Computed values

formula & space group & case & functional & remark & result \\
\hline
tetragonal bismuthyl chloride & P4/nmm & point defect Cl$_\text{i}$ & r2SCAN+rVV10 with HSE06 band edges & - & (+1/-1) defect level above the top of the valence band 1.88 eV; (+1/-1) defect level below the bottom of the conduction band 1.70 eV \\
orthorhombic La$_2$TiO$_5$ & - & point defect V$_\text{O}$, Wyckoff site 4c, atomic coordinates 0.26, 0.25, 0.38 & DD-RSH-CAM & further charges may be stable & (+2/0) defect level above the top of the valence band 5.08 eV; (+2/0) defect level below the bottom of the conduction band 1.69 eV \\
Mg4CdS5 & I-4m2 & interstitial S & DFT-HSE06 & - & (+2/+1) defect level above the top of the valence band 0.40 eV; (+2/+1) defect level below the bottom of the conduction band 3.34 eV; (+1/0) defect level above the top of the valence band 0.61 eV; (+1/0) defect level below the bottom of the conduction band 3.13 eV; (0/-2) defect level above the top of the valence band 3.46 eV; (0/-2) defect level below the bottom of the conduction band 0.28 eV \\
wurtzite aluminium nitride & - & point defect Pd$_\text{Al}$ & DFT-HSE06 & - & (-1/-2) defect level above the top of the valence band 3.55 eV; (-1/-2) defect level below the bottom of the conduction band 2.05 eV; (-2/-3) defect level above the top of the valence band 4.39 eV; (-2/-3) defect level below the bottom of the conduction band 1.21 eV \\